DFT results

Ag₆S₂F₃ (space group P1̄) was studied in r2SCAN, where its C45 equals 0.8 GPa, its C46 equals -1.7 GPa and its C56 equals 0.9 GPa.

V₃WSe₈ (space group Cm) was studied in r2SCAN+rVV10, where its C44 equals 52.9 GPa, its C55 equals 14.4 GPa, its C66 equals 13.9 GPa, its C15 equals 0.4 GPa, its C25 equals -7.8 GPa and its C35 equals -14.5 GPa.

Mg2NbPt9 (space group P4/mmm) was studied in r2SCAN, where its C11 equals 327 GPa, its C12 equals 173 GPa, its C13 equals 175 GPa, its C33 equals 317 GPa, its C44 equals 120 GPa and its C66 equals 121 GPa.

Within r2SCAN, Sc₆RuPd₅ (space group Cmmm) is found to have a C44 of 47.6 GPa, a C55 of 46.9 GPa and a C66 of 27.6 GPa.

Ni(UO₂)₂(PO₄)₂·12H₂O (space group P1̄) was studied in r2SCAN+U+rVV10, where its C45 equals 0.7 GPa, its C46 equals -1.7 GPa and its C56 equals 0.7 GPa.

Within r2SCAN+rVV10, Y₄P₂Se (space group R3̄m) is found to have a C11 of 140 GPa, a C12 of 35.7 GPa, a C13 of 42.1 GPa, a C33 of 128 GPa, a C44 of 36.7 GPa and a C14 of 15.1 GPa.

Within r2SCAN, RbCuAl(PO4)2 (space group P21/c) is found to have a C44 of 53.5 GPa, a C55 of 33.8 GPa, a C66 of 40.0 GPa, a C15 of -12.2 GPa, a C25 of -1.3 GPa and a C35 of -6.4 GPa.

Ca₂MgPd₃Ge₄ (space group P4̄m2) was studied in r2SCAN, where its C11 equals 112 GPa, its C12 equals 57.1 GPa, its C13 equals 81.6 GPa, its C33 equals 124 GPa, its C44 equals 32.1 GPa and its C66 equals 25.3 GPa.

Hf₄CuIn (space group P4/mmm) was studied in r2SCAN, where its C11 equals 209 GPa, its C12 equals 43.7 GPa, its C13 equals 82.3 GPa, its C33 equals 180 GPa, its C44 equals 78.0 GPa and its C66 equals 35.6 GPa.

C₁₄H₁₉N₃ (space group P2₁) was studied in r2SCAN+rVV10, where its C46 equals 0.1 GPa.

Within r2SCAN+rVV10, Ag₂HfTe₃ (space group P2₁/m) is found to have a C44 of 18.6 GPa, a C55 of 13.6 GPa, a C66 of 12.3 GPa, a C15 of 4.1 GPa, a C25 of 7.8 GPa and a C35 of 10.4 GPa.

AuSn₄Se₂S (space group P2/m) was studied in r2SCAN+rVV10, where its C11 equals 103 GPa, its C12 equals 35.9 GPa, its C13 equals 59.3 GPa, its C22 equals 88.7 GPa, its C23 equals 47.0 GPa and its C33 equals 87.0 GPa.

Within r2SCAN, BaSrCu₂S₂F₂ (space group P4mm) is found to have a C11 of 127 GPa, a C12 of 33.7 GPa, a C13 of 52.7 GPa, a C33 of 99.8 GPa, a C44 of 39.3 GPa and a C66 of 22.8 GPa.

Within r2SCAN, Sr₈In₂Ge (space group C2/m) is found to have a C11 of 32.7 GPa, a C12 of 13.4 GPa, a C13 of 11.0 GPa, a C22 of 44.4 GPa, a C23 of 14.0 GPa and a C33 of 37.6 GPa.

Within r2SCAN, Ba3Mo2O6N2 (space group R-3m) is found to have a C11 of 104 GPa, a C12 of 46.8 GPa, a C13 of 56.3 GPa, a C33 of 174 GPa, a C44 of 29.4 GPa and a C14 of -4.4 GPa.

HfZr₂CoCu₂Al₃ (space group Amm2) was studied in r2SCAN, where its C11 equals 193 GPa, its C12 equals 118 GPa, its C13 equals 107 GPa, its C22 equals 215 GPa, its C23 equals 92.7 GPa and its C33 equals 221 GPa.

Gd₃Y₁₃O₂₄ (space group C2) was studied in r2SCAN, where its C11 equals 238 GPa, its C12 equals 111 GPa, its C13 equals 92.4 GPa, its C22 equals 219 GPa, its C23 equals 112 GPa and its C33 equals 239 GPa.

Within r2SCAN, AgAu6In (space group Amm2) is found to have a C11 of 149 GPa, a C12 of 129 GPa, a C13 of 124 GPa, a C22 of 146 GPa, a C23 of 126 GPa and a C33 of 148 GPa.

La8PtCu2 (space group C2/m) was studied in r2SCAN, where its C11 equals 53.5 GPa, its C12 equals 38.2 GPa, its C13 equals 36.9 GPa, its C22 equals 53.1 GPa, its C23 equals 31.4 GPa and its C33 equals 57.4 GPa.

Ba₂Ca₃Pd₂ (space group C2/m) was studied in r2SCAN, where its C11 equals 26.3 GPa, its C12 equals 19.3 GPa, its C13 equals 11.2 GPa, its C22 equals 41.7 GPa, its C23 equals 16.4 GPa and its C33 equals 33.1 GPa.

Within r2SCAN+U, Ag2NiF8 (space group P21/c) is found to have a C11 of 79.9 GPa, a C12 of 17.1 GPa, a C13 of 34.0 GPa, a C22 of 47.1 GPa, a C23 of 19.9 GPa and a C33 of 83.6 GPa.

Within r2SCAN, Mg₅Ag₅Ga₂ (space group C2/m) is found to have a C11 of 104 GPa, a C12 of 75.0 GPa, a C13 of 21.8 GPa, a C22 of 72.1 GPa, a C23 of 64.1 GPa and a C33 of 117 GPa.

Within r2SCAN, Nb9Te8 (space group P1) is found to have a C11 of 74.9 GPa, a C13 of 33.7 GPa, a C22 of 132 GPa and a C33 of 112 GPa.

Within r2SCAN, BaTl₂ (space group P6₃/mmc) is found to have a C11 of 61.7 GPa, a C12 of 30.6 GPa, a C13 of 15.6 GPa, a C33 of 41.4 GPa and a C44 of 27.3 GPa.

Within r2SCAN+U, Ni2(SO4)3 (space group R-3) is found to have a C15 of 0.0 GPa.

Within r2SCAN, SmCuS2 (space group P21/c) is found to have a C46 of -4.8 GPa.

Within r2SCAN, Mg₃Rh₂Au (space group Cmmm) is found to have a C44 of 78.3 GPa, a C55 of 77.4 GPa and a C66 of 54.6 GPa.

MoRu₃ (space group Pmm2) was studied in r2SCAN, where its C11 equals 524 GPa, its C12 equals 193 GPa, its C13 equals 214 GPa, its C22 equals 612 GPa, its C23 equals 186 GPa and its C33 equals 540 GPa.

Within r2SCAN, AuSbAs2 (space group C2/m) is found to have a C46 of -4.2 GPa.

La₃MnO₆ (space group Cmc2₁) was studied in r2SCAN+U and HSE06, where its C11 equals 175 GPa, its C12 equals 63.7 GPa, its C13 equals 82.2 GPa, its C22 equals 158 GPa, its C23 equals 65.2 GPa and its C33 equals 219 GPa.

ScAu4Al3 (space group R-3m) was studied in r2SCAN, where its C11 equals 203 GPa, its C12 equals 117 GPa, its C13 equals 99.0 GPa, its C33 equals 112 GPa, its C44 equals 16.2 GPa and its C14 equals -18.9 GPa.

CuAuS (space group Cmcm) was studied in r2SCAN, where its C44 equals 24.8 GPa, its C55 equals 3.0 GPa and its C66 equals 6.9 GPa.